Crystal; Space group; Method; Result
Pd3In2Ge; P6/mmm; r2SCAN; "unit cell volume (6 atoms) 117.6 Å³; volume per atom 19.60 Å³"
rhombohedral Mg2Zn3S4Te; R3m; HSE06; "unit cell volume (hexagonal axes) 685.3 Å³; number of formula units Z 3"
orthorhombic scandium oxide; Pbcn; r2SCAN; "unit cell volume 227.9 Å³; number of atoms in the cell 20"
CuRuO4; Pnc2; r2SCAN+U; "unit cell volume (12 atoms) 121.4 Å³; volume per atom 10.12 Å³"
hexagonal-diamond germanium; P6_3/mmc; HSEsol; unit cell volume (4 atoms) 89.32 Å³
orthorhombic GaB3N2P2; Imm2; PBE+D3(BJ); "unit cell volume (16 atoms) 227.8 Å³; volume per atom 14.24 Å³"
hexagonal In6GaBi4; P-6m2; r2SCAN+rVV10; unit cell volume (11 atoms) 318.2 Å³
face-centered cubic tungsten; -; PBE; "unit cell volume (4 atoms) 65.65 Å³; volume per atom 16.41 Å³"
Ca16Mg7CrBi16; P1; r2SCAN+rVV10; "unit cell volume 1228 Å³; number of formula units Z 1"
B2 cobalt monosilicide; -; r2SCAN; unit cell volume (Z = 1) 21.08 Å³
orthorhombic BaLaAuS3; Cmcm; SevenNet-l3i5 (machine-learned potential); unit cell volume (24 atoms) 639.0 Å³
tetragonal Mn3Fe4Co8Ga; P4/mmm; r2SCAN; unit cell volume (16 atoms) 184.2 Å³
Sc2HfIn; P4/mmm; r2SCAN; "unit cell volume (Z = 1) 91.13 Å³; volume per atom 22.78 Å³"
orthorhombic In5As3S3; Pmm2; r2SCAN; unit cell volume (Z = 1) 314.9 Å³
cubic RbVN2; Fd-3m; HSE06; "unit cell volume 553.6 Å³; number of formula units Z 8"
CrMo3N2; C2/m; PBE; unit cell volume (Z = 4) 279.9 Å³
monoclinic K2Sn2O3; C2/m; r2SCAN; unit cell volume (28 atoms) 588.0 Å³
tetragonal Hf4MoC2N3; I4mm; PBEsol; "unit cell volume 226.8 Å³; number of formula units Z 2; volume per atom 11.34 Å³"
Y2Sc6O; Fm-3m; SevenNet-0 (machine-learned potential); "unit cell volume (Z = 4) 859.2 Å³; volume per atom 23.87 Å³"
orthorhombic LaLu3Te4F4; Imm2; r2SCAN; "unit cell volume (Z = 2) 510.6 Å³; volume per atom 21.28 Å³"
FeAuTe2; I-42d; r2SCAN+rVV10; "unit cell volume 450.2 Å³; number of formula units Z 4; volume per atom 28.14 Å³"
HfMo2; Fd-3m; SCAN; unit cell volume (24 atoms) 423.6 Å³
orthorhombic AlB4P5; Imm2; MACE-MPA-0 (machine-learned potential); "unit cell volume 259.3 Å³; number of formula units Z 2"
trigonal FeCoAl; P-3m1; r2SCAN; "unit cell volume 68.64 Å³; number of atoms in the cell 6"